Simulation summary

We ran r2SCAN on LiF [Fm-3m] and found that its shear modulus is 58 GPa and its Young's modulus is 139 GPa. As measured, LiF (Fm-3m) has a shear modulus of 48.82 GPa (NaCl structure, polycrystal, 298 K, Voigt-Reuss-Hill average of single-crystal constants, from single-crystal elastic constants) and a Young's modulus of 110 GPa.